Calculated properties

compound	space group	functional	result
monoclinic Hg8SeS3Te4	C2, monoclinic	Stillinger-Weber (force field)	cell volume V 943.6 Å³; number of formula units Z 2; volume per atom 29.49 Å³
Zn4As2IBr	I-4	r²SCAN	cell volume V 418.4 Å³; number of atoms in the cell 16
trigonal In2GaSe3	P-3m1, trigonal	GGA-PBEsol	cell volume V (6 atoms) 138.2 Å³
C15 YIr2	Fd-3m, cubic	HSE06+D3	cell volume V 409.0 Å³; number of formula units Z 8
monoclinic In5AlSb6	Pm, monoclinic	GGA-PBEsol	cell volume V 404.4 Å³; number of formula units Z 1; volume per atom 33.70 Å³
trigonal RuRh2Al3	P-3m1, trigonal	HISS	cell volume V 77.33 Å³; number of atoms in the cell 6
orthorhombic GeSiO4	Imm2, orthorhombic	PET-OMat-S (machine-learned potential)	cell volume V 460.4 Å³; number of formula units Z 4; volume per atom 19.18 Å³
orthorhombic Ag2GeS3	Imm2, orthorhombic	r²SCAN	cell volume V (12 atoms) 267.0 Å³